DFT results

Task: estimate the r2SCAN+rVV10 with HSE06 band edges result for cubic GeTe(100) deposited on SrCaGe(100).
Answer: valence offset (film less substrate) 0.10 eV and conduction offset (film less substrate) -0.48 eV

Task: estimate the r2SCAN+rVV10 with HSE06 band edges result for ZnSe(110) deposited on NaInS2(10-14).
Answer: valence offset (film less substrate) 1.16 eV and conduction offset (film less substrate) 0.692 eV

Q: What does r2SCAN+rVV10 with HSE06 band edges give for MgGeN2(100) deposited on Ga2Te5(100)?
A: The valence offset (film less substrate) is -0.747 eV and the conduction offset (film less substrate) is 1.92 eV.

Q: What does r2SCAN+rVV10 with HSE06 band edges give for Cmc21 Cs2Se3(110) on Immm Na2PtO2(011)?
A: The valence offset (film less substrate) is -0.54 eV and the conduction offset (film less substrate) is -2.09 eV.

Q: What does r2SCAN+rVV10 with HSE06 band edges give for P-43m Cu3TaS4(110) on Pbcn CaNb2O6(010)?
A: The valence offset (film less substrate) is 3.14 eV and the conduction offset (film less substrate) is 0.70 eV.

Task: estimate the r2SCAN+rVV10 with HSE06 band edges result for ZnGa2O4(100) deposited on ZnSiAs2(101).
Answer: valence offset (film less substrate) -3.74 eV and conduction offset (film less substrate) -1.02 eV

Task: estimate the r2SCAN+rVV10 with HSE06 band edges result for C2/c LuNbO4(22-1) on Pnma SnSe(100).
Answer: valence offset (film less substrate) -3.47 eV and conduction offset (film less substrate) 0.75 eV

Q: What does r2SCAN+rVV10 with HSE06 band edges give for Si(100) deposited on La2SiO5(10-1)?
A: The valence offset (film less substrate) is 3.45 eV and the conduction offset (film less substrate) is -1.68 eV.